First-principles data

Q: What does r2SCAN meta-GGA give for TlPd₃O₄ (space group No. 225) (T = 600 K)?
A: The frequency below which heat is carried (50%) is 97 cm-1 and the frequency below which heat is carried (90%) is 262 cm-1.

Q: What does HSE06 hybrid DFT give for an oxygen divacancy (V(O)–V(O)) in rutile TiO₂ (remark: sensitive to the host's soft mode; v_O–v_O(+4) may not be converged)?
A: The net spin moment (charge +4) is 0 μB.